First-principles data

Q: What does r²SCAN+rVV10 give for non-crystalline Ta–Si–Hf–O (13.7 at.% Ta, 9.6 at.% Si, 7.8 at.% Hf and 68.9 at.% O) (remark: a learned potential made the glass)?
A: The harmonic specific heat at 100 K is 0.139 J/g·K, the harmonic specific heat at 150 K is 0.206 J/g·K, the harmonic specific heat at 200 K is 0.259 J/g·K, the harmonic specific heat at 250 K is 0.300 J/g·K, the harmonic specific heat at 300 K is 0.332 J/g·K and the harmonic specific heat at 400 K is 0.378 J/g·K.

Q: What does r²SCAN+rVV10 give for TaMoTe₄ in Pmn2₁?
A: The Fermi-level DOS projected onto Ta 5d orbitals (per eV per Ta atom) is 0.55, the Fermi-level DOS projected onto Mo 4d orbitals (per eV per Mo atom) is 0.65, the Fermi-level DOS projected onto Te 5s orbitals (per eV per Te atom) is 0.011 and the Fermi-level DOS projected onto Te 5p orbitals (per eV per Te atom) is 0.25.